First-principles data

## Pr3ReO7 (space group Cmcm)
DFT (r2SCAN) results
electron m* (∥ b): 1.5 m_0
electron effective mass along the a axis: 22 m_0

## C20H20MnN6O10 (space group P-1)
r2SCAN+rVV10 results
electron mass in a direction 6° away from the perpendicular to the b–c plane: 3.0 m_0
effective electron mass at 11° to the b* axis: 12 m_0
electron effective mass at 9° from the c axis: 26 m_0

## C10H15N3OS (space group P-1)
r2SCAN+rVV10 results
electron effective mass me* at 4° to [101]: 2.8 m_0
electron effective mass me* at 21° to [10−1]: 7.6 m_0
effective electron mass at 4° to the b* axis: 31 m_0

## C15H14Cl2N2O2 (space group P-1)
r2SCAN+rVV10 results
electron mass in a direction 11° away from the perpendicular to the b–c plane: 1.5 m_0
electron effective mass at 24° from the b axis: 4.3 m_0
electron effective mass me* at 15° to [01−1]: 6.2 m_0

## RbK2AlSb2 (space group Ibam)
r2SCAN+rVV10 results
electron effective mass along the a axis: 0.17 m_0
c-axis electron effective mass: 0.22 m_0
electron m* (∥ b): 0.27 m_0

## Sc2TiO5 (space group Pnma)
DFT (r2SCAN) results
electron m* (∥ b): 0.91 m_0
electron effective mass along the a axis: 16 m_0

## C16H12CoN2O4 (space group Cc)
r2SCAN+rVV10 results
electron effective mass along a direction 15° from the reciprocal axis c*: 0.52 m_0
effective electron mass at 15° to the a direction: 3.8 m_0
electron m* (∥ b): 14 m_0

## Na2Sc2TiS6 (space group C2/m)
DFT (r2SCAN) results
electron effective mass along the a axis: 1.1 m_0
electron m* (∥ b): 1.2 m_0
electron effective mass perpendicular to the ab plane: 3.1 m_0

## CsNaHg2Br6 (space group R-3)
r2SCAN+rVV10 results
conduction-band effective mass parallel to the ab plane: 0.52 m_0
c-axis electron effective mass: 0.85 m_0

## CaCrO3 (space group P-1)
r2SCAN+U results
conduction-band effective mass along the [110] axis: 2.2 m_0
electron effective mass me* at 23° to [1−10]: 12 m_0
electron effective mass me* at 22° to [101]: 16 m_0

## C5H7ClNO4PZn (space group P21/c)
r2SCAN+rVV10 results
electron m* (∥ b): 16 m_0
electron effective mass at 6° from the c axis: 28 m_0

## FePdTeO6 (space group C2)
r2SCAN+U results
electron effective mass at 4° from the c axis: 2.0 m_0
electron mass in a direction 4° away from the perpendicular to the b–c plane: 3.8 m_0
electron m* (∥ b): 4.0 m_0

## Cs2MnP2O7 (space group Pnma)
r2SCAN+U results
c-axis electron effective mass: 0.48 m_0
electron m* (∥ b): 0.50 m_0
electron effective mass along the a axis: 0.51 m_0

## C32H30N4O10 (space group P-1)
r2SCAN+rVV10 results
electron effective mass me* at 8° to [1−10]: 1.9 m_0
electron effective mass me* at 6° to [110]: 9.1 m_0

## Y3TiO5(OH)3 (space group P21/m)
DFT (r2SCAN) results
electron effective mass along the a axis: 4.0 m_0
electron m* (∥ b): 4.1 m_0

## TlPbSbBr6 (space group P-31c)
r2SCAN+rVV10 results
conduction-band effective mass parallel to the ab plane: 0.59 m_0
c-axis electron effective mass: 0.64 m_0